Calculated properties

compound  space group  case  functional  remark  result
SnPtO4  Cmmm  (100) surface, 9.8 Å film  HSEsol  -  calculated energy band gap 0.46 eV
intermetallic Hf₂TiFe₃  P4/mmm  -  r²SCAN  -  C_abs/V of a small sphere in water (400–700 nm) 8.5 μm²/μm³; C_abs/V of a small sphere in water (700–1350 nm) 4.1 μm²/μm³
Ba₂Mn₂Sb₂O  P6₃/mmc  -  r2SCAN+rVV10  -  max. atomic-sphere spin moment ms 3.67 μ_B; stabilization energy of the best altermagnetic state over the best competing magnetic state -44 meV per magnetic atom
cesium lutetium fluoride (CsLu₂F₇)  Cmmm  -  r²SCAN  -  mean net atomic charge of Cs from Bader analysis 0.94 e; mean net atomic charge of Lu from Bader analysis 2.37 e; mean net atomic charge of F from Bader analysis -0.81 e
lead manganese chloride (PbMn₂Cl₆)  P-31m  (2-1-11)-oriented surface  r2SCAN+U+rVV10  perhaps lowered by a distortion  specific surface energy 0.36 J m-2
rubidium sodium rhenium oxide (Rb₂Na₃ReO₆)  C2/m  -  r2SCAN shifted to the HSE06 gap  -  optical absorption edge at 1 μm⁻¹ (direct transitions only) 3.84 eV; calculated excess of the optical onset over the energy gap 0.28 eV; optical absorption edge at 10 μm⁻¹ (direct transitions only) 4.20 eV; α at 589 nm (direct transitions only) 0.00 per μm; ideal solar cell efficiency η (thickness L = 0.5 μm, direct absorption) 0.3 %
Nb₅Si₂As  I4/mcm  -  r²SCAN  metallic, and in good metals electrons carry most of the heat  bulk-to-shear modulus ratio 1.66; speed of longitudinal sound waves 6.90 km/s; transverse speed of sound 3.99 km/s; vm 4.43 km/s; T_Debye 521 K; κph,min 1.3 W m⁻¹ K⁻¹
Ba₄Se₂IBr  P2/m  -  r2SCAN+rVV10  -  ε′(633 nm) 0.37; dielectric loss factor ε″ at 633 nm wavelength 0.68